1. LuGa in Cmcm, #63: DFT-r2SCAN conventional cell volume (8 atoms) 175.8 Å³
2. NbZrCN in R3m, #160: DFT-HSE06 unit-cell volume (hexagonal axes, 12 atoms) 138.3 Å³, volume per atom 11.53 Å³
3. LiWO3 in R-3c, #167: DFT-r2SCAN cell volume V (hexagonal axes, 30 atoms) 312.0 Å³
4. zinc blende ZnS: PET-MAD-S 1.6 (machine-learned potential) cell volume 156.6 Å³, number of atoms in the cell 8
5. palladium(II) selenide (PdSe) in P42/mmc, #131: DFT-PBEsol volume of the conventional unit cell (4 atoms) 85.59 Å³, volume per atom 21.40 Å³
6. LaMgSbO in P4/nmm, #129: DFT-r2SCAN unit cell volume (8 atoms) 183.2 Å³
7. Ga3AlPBi3 in Amm2, #38: DFT-HSE06 volume of the conventional unit cell 462.2 Å³, number of atoms in the cell 16, volume per atom 28.89 Å³
8. KGaPo2 in I4/mcm, #140: PET-MAD-S 1.6 (machine-learned potential) unit cell volume 550.7 Å³, number of atoms in the cell 16
9. α-niobium dioxide: RPBE cell volume V 1173 Å³, number of atoms in the cell 96
10. Fe7Co8Te2 in P4mm: DFT-r2SCAN unit cell volume (Z = 1) 231.4 Å³, volume per atom 13.61 Å³
11. Ir2Cu3Al3 in P-62m: DFT-r2SCAN unit cell volume (8 atoms) 110.2 Å³, volume per atom 13.77 Å³
12. Ba2SbBr in R-3m: DFT-HSE06 (remark: doubtful: two programs disagree under PBEsol) cell volume V (hexagonal axes) 515.0 Å³, number of atoms in the cell 12
13. CsMnF5 in Immm, #71: r²SCAN+U cell volume (14 atoms) 229.7 Å³
14. Tl2CaIrO6 in P21/c, #14: DFT-r2SCAN volume of the unit cell (20 atoms) 263.2 Å³, volume per atom 13.16 Å³
15. titanium monosilicide (TiSi) in P4/mmm, #123: DFT-PBEsol unit cell volume (6 atoms) 89.63 Å³
16. ScGa2AlO6 in R3, #146: DFT-PBEsol unit cell volume (hexagonal axes) 295.2 Å³, number of formula units Z 3, volume per atom 9.841 Å³